DFT results

formula & space group & theory & result \\
\hline
rock-salt ScN & Fm-3m & GGA-PBE & unit cell volume (8 atoms) 91.79 Å³ \\
Mg2AuAlTe4 & I-42m & vdW-DF3-opt2 & unit cell volume (16 atoms) 511.2 Å³ \\
PtIrGeSi & Pmc2$_{1}$, no. 26 & PET-OMAD-S (machine-learned potential) & unit cell volume (Z = 2) 120.8 Å³ \\
cesium potassium iodide CsK$_{2}$I$_{3}$ & P$\bar{3}$m1, no. 164 & GGA-PBEsol & unit cell volume 282.5 Å³; number of atoms in the cell 6 \\